formula  space group  system  functional  remark  result
B4 Ba1 S7  Pmn2_1  -  r2SCAN  -  highest phonon frequency 786 cm-1; mean phonon frequency 377 cm-1; Debye temperature of the mean phonon frequency 724 K; widest phonon gap 58 cm-1; zero point energy 70.2 meV/atom; isochoric specific heat at 298 K 0.549 J/(g K)
NaF(100) with a RbAlF4(001) overlayer  -  -  r²SCAN+rVV10  -  work of separation 0.147 J/m²; shortest distance across 3.10 Å; interface dipole -0.386 eV
Nd1 O1 Si3  P-3m1  -  HSE06  4f levels left out  computed least direct gap 1.40 eV
C1 Ge1 La1 Ru2  Cmcm  -  r2SCAN  -  plasma frequency 3.29 eV; rms Fermi velocity 3.71 ×10⁵ m/s; resistivity times mean free path 18.1 ×10⁻¹⁶ Ω m²; lowest plasma frequency 2.54 eV; highest plasma frequency 4.00 eV; resistivity times mean free path along best axis 12.3 ×10⁻¹⁶ Ω m²
Ca1 Pd2 Sb2  I4/mmm  -  r2SCAN  -  mean Bader charge (Ca) 1.46 e; mean Bader charge (Pd) -0.56 e; mean Bader charge (Sb) -0.17 e
Ga1 Pr1 Rh4  P6/mmm  -  PBEsol  4f moments left out  magnetic moment 0.00 μB per atom
C6H4N3NaO3S  P2_1/c  -  r²SCAN+rVV10  -  hole density of states mass 8.0 m_e; effective density of valence states at 300 K 5.7e+20 per cm³; distance to the next valence band 0.00 eV
Hf1 S8 Sn1 V2  P2/m  on the lattice of TiV2SnS8  rVV10  -  mean distance to the nearest neighbour 2.433 Å; mean distance from the Hf site to its 6 nearest neighbours 2.538 Å
Al2 Fe1  Fddd  -  r²SCAN shifted to the HSE06 gap  -  computed onset above band gap 0.58 eV; onset of direct absorption at 10 per μm 1.26 eV; direct absorption at 589 nm 52 per μm; efficiency of an ideal solar cell 0.5 μm thick by direct absorption 4.8 %
Hf2SnO6  P21/c  -  r2SCAN  -  formation energy -3.12 eV per atom
Cd1 Hg1 Te4 Zn2  P-42m  -  HSE06  -  computed smallest direct gap 1.247 eV
Mg2 Pt3 Sb3 Ta1  Cc  -  r2SCAN  -  mean Bader charge (Mg) 1.65 e; mean Bader charge (Ta) 1.61 e; mean Bader charge (Pt) -1.68 e; mean Bader charge (Sb) 0.05 e